First-principles data

When an oxygen-on-fluorine substitution (OF) in BaInGaF6 (P3m1) (Wyck. 3d, x/a = 0.83, y/b = 0.17, z/c = 0.47) is calculated with HSE06 hybrid DFT, the transition level above valence band (+1/-1) is 1.62 eV and the transition level below conduction band (+1/-1) is 3.19 eV.
When TaPt8 (I4/mmm) (+1.6% [100] uniaxial strain) is calculated with EAM (force field), the energy relative to the unstrained cell is 1.497 meV/atom and the uniaxial stress, positive in tension is 1.856 GPa.
When the fcc Al(111)/pyrochlore Ca2Nb2O7(110) interface is calculated with r2SCAN+rVV10 (remark: this method failed a lab check: work of separation), the work of separation is 0.625 J/m².
When InAlN2 (R-3m) is calculated with DFT (PBEsol), the lowest optical phonon at the zone centre (negative if imaginary) is 184.7 cm⁻¹, the mean lattice thermal conductivity at 300 K is 12.57 W/(m K), the lattice thermal conductivity across the c axis at 300 K is 12.49 W/(m K), the lattice thermal conductivity along the c axis at 300 K is 12.72 W/(m K) and the mean lattice thermal conductivity at 300 K with a single isotope of each element is 12.58 W/(m K).
When C8H28F10N4O2Ti2 (P21/c) (at 2.5 GPa) is calculated with PBEsol+U (remark: not the ground state), the computed band gap is 0.81 eV.
When LaCu6Al6 (Immm) is calculated with r2SCAN meta-GGA (remark: metallic, and in good metals electrons carry most of the heat), the bulk over shear modulus is 1.44, the longitudinal sound speed is 6.15 km/s, the transverse sound speed is 3.69 km/s, the mean sound speed is 4.09 km/s, the Debye temperature is 495 K and the minimum lattice thermal conductivity is 1.2 W/(m K).
When CuMnHfSe4 (Imma) (T/K = 300) is calculated with r2SCAN meta-GGA, the frequency below which heat is carried (50%) is 31 cm-1 and the frequency below which heat is carried (90%) is 82 cm-1.
When RbTl3Ce2Se6 (C2/m) is calculated with r2SCAN+rVV10, the electrons per atom (filled shells, Ce 4f) is 1.0, the band centre from the valence band top (filled shells, Ce 4f) is -1.13 eV, the electrons per atom (filled shells, Se 4p) is 4.5 and the band centre from the valence band top (filled shells, Se 4p) is -2.00 eV.
When Hf2Ta3Ir (P63/mmc) is calculated with r2SCAN meta-GGA, the colour CIELAB (L*) is 82, the colour CIELAB (a*) is -1, the colour CIELAB (b*) is 7 and the colour CIELAB (C*) is 7.
When ScNi2Ga2 (I4/mmm) is calculated with r2SCAN meta-GGA, the width of hyperbolic range is 0.00 eV and the mean interband ε2 from 800 to 2500 nm is 34.
When Li2EuSiO4 (P3121) is calculated with r2SCAN meta-GGA, the mean on site force constant (Li) is 83 N/m, the mean on site force constant (Eu) is 131 N/m, the mean on site force constant (Si) is 713 N/m and the mean on site force constant (O) is 258 N/m.
We ran r2SCAN meta-GGA on Li2Mg3Si2 (R3m) and found that its bulk modulus is 52 GPa.